Simulation summary

Within r2SCAN+SOC, In2SnSe [I-42d] (remark: The undoped crystal's own electrons and holes change the coefficient by 10 μV/K or more up to 10¹⁹ per cm³ at 300 K, up to 10²⁰ at 600 K and up to 10²⁰ at 900 K, and the second set's often at heavier doping and lower temperature too. Those values, of which some even have their sign reversed, hang on the gap, and on giving electrons and holes the same relaxation time. r2SCAN can close a real gap) is found to have an intrinsic carrier concentration at room temperature of 9.6e+17 per cm³, an intrinsic carrier concentration at 600 K of 3.7e+18 per cm³ and an intrinsic carrier concentration at 900 K of 9.2e+18 per cm³.

alpha-SnS [Pnma] was studied in HSE06+SOC, where its intrinsic carrier concentration at 600 K equals 5.7e+14 per cm³ and its intrinsic carrier concentration at 900 K equals 4.8e+16 per cm³.

MgCdSi2As4 [I-4] was studied in r2SCAN+SOC, where its intrinsic carrier concentration at 900 K equals 4.4e+15 per cm³.

Within r2SCAN+SOC, AgF<sub>4</sub>LiO<sub>4</sub>V<sub>2</sub> [P2/c, #13] (remark: The holes are so heavy that they may hop rather than move in bands, which the calculation assumes) is found to have an intrinsic carrier concentration at 900 K of 2.5e+16 per cm³.

CuInSSe [I2<sub>1</sub>2<sub>1</sub>2<sub>1</sub>, #24] was studied in HSE06+SOC, where its intrinsic carrier concentration at 600 K equals 1.6e+15 per cm³ and its intrinsic carrier concentration at 900 K equals 7.9e+16 per cm³.

AsBiS<sub>3</sub> [Pnma, #62] was studied in r2SCAN+SOC (remark: The undoped crystal's own electrons and holes change the coefficient by 10 μV/K or more up to 10¹⁹ per cm³ at 900 K, and the second set's often at heavier doping and lower temperature too. Those values hang on the gap, and on giving electrons and holes the same relaxation time. r2SCAN usually makes a gap too narrow. HSE06 gives these bands a gap of 1.29 eV), where its intrinsic carrier concentration at 600 K equals 1.7e+16 per cm³ and its intrinsic carrier concentration at 900 K equals 7.5e+17 per cm³.

Within HSE06+SOC, Bi<sub>2</sub>SeTe<sub>2</sub> [P2<sub>1</sub>/m, #11] is found to have an intrinsic carrier concentration at room temperature of 9.1e+17 per cm³, an intrinsic carrier concentration at 600 K of 1.5e+19 per cm³ and an intrinsic carrier concentration at 900 K of 5.6e+19 per cm³.

Within r2SCAN+SOC, NaCl-type thulium antimonide (remark: The undoped crystal's own electrons and holes change the coefficient by 10 μV/K or more up to 10²¹ per cm³ at 300 K, up to 10²¹ at 600 K and up to 10²¹ at 900 K, and the second set's often at heavier doping and lower temperature too. Those values, of which some even have their sign reversed, hang on the overlap, and on giving electrons and holes the same relaxation time. r2SCAN can close a real gap. In the DFT code and without spin-orbit coupling, HSE06 gives these bands no gap) is found to have an intrinsic carrier concentration at room temperature of 5.1e+20 per cm³, an intrinsic carrier concentration at 600 K of 5.2e+20 per cm³ and an intrinsic carrier concentration at 900 K of 5.5e+20 per cm³.